Formula, Symmetry, Method, Result
CdHg3S3Se, Amm2, DFT-r2SCAN, cell volume 429.4 Å³; number of atoms in the cell 16; volume per atom 26.84 Å³
KMoO3, Pm-3m, DFT-r2SCAN, cell volume 60.10 Å³; number of formula units Z 1
LiRhO2, Fd-3m, PET-OMat-S (machine-learned potential), cell volume 627.8 Å³; number of atoms in the cell 64; volume per atom 9.809 Å³
Zn3Al, I4/mmm, HSEsol, cell volume (Z = 2) 120.4 Å³; volume per atom 15.05 Å³
CsLaCdSe3, Cmcm, r2SCAN+rVV10, cell volume 803.3 Å³; number of atoms in the cell 24
zinc-blende mercuric telluride, -, DFT-PBEsol, cell volume (Z = 4) 276.8 Å³; volume per atom 34.60 Å³
Al4AsP3S8Se8, C2, DFT-r2SCAN, cell volume (Z = 2) 1205 Å³
NaBiZn2F8, Cmmm, DFT-r2SCAN, cell volume (24 atoms) 331.4 Å³
CdAu2Sn, F-43m, DFT-PBE, cell volume (Z = 4) 341.2 Å³; volume per atom 21.32 Å³
Na5Fe4(AsO4)5(SeO4), I-4c2, r2SCAN+rVV10, cell volume 1806 Å³; number of formula units Z 4
LuCo4Au, F-43m, r2SCAN+rVV10, cell volume (24 atoms) 328.1 Å³
MgZnTe2, P3m1, DFT-PBEsol, cell volume 121.9 Å³; number of formula units Z 1; volume per atom 30.48 Å³
stannite copper cadmium germanium selenide, I-42m, DFT-r2SCAN, cell volume 369.9 Å³; number of formula units Z 2
Mn3CrTe6, P-31c, DFT-r2SCAN, cell volume (Z = 2) 526.6 Å³; volume per atom 26.33 Å³
Nb2Zr2CN3, R-3m, DFT-PBEsol, "cell volume (hexagonal axes, Z = 3) 272.1 Å³"
Ca3Au8Al3, C2/m, DFT-r2SCAN, cell volume (28 atoms) 563.4 Å³
InSn, P4/mmm, optPBE-vdW, cell volume (Z = 1) 57.14 Å³
rutile-type silicon dioxide, -, DFT (LDA), cell volume (6 atoms) 46.28 Å³; volume per atom 7.713 Å³
In4AlP5, R3m, GFN1-xTB (tight binding), cell volume (hexagonal axes) 762.7 Å³; number of formula units Z 3
SrMg2InSn, I4mm, HISS+SOC, cell volume (Z = 2) 279.3 Å³
Sr2Co6Al3Ga, P-6m2, SevenNet-0 (machine-learned potential), cell volume 192.2 Å³; number of formula units Z 1
HfTiFe2Co2Al2, P-4m2, DFT-r2SCAN, cell volume (8 atoms) 101.0 Å³
Cs3Bi2Br9, P-3m1, DFT-PBE, cell volume 590.5 Å³; number of formula units Z 1
BaMgGeSe4, P4/nbm, DFT-PBEsol, cell volume (Z = 2) 418.1 Å³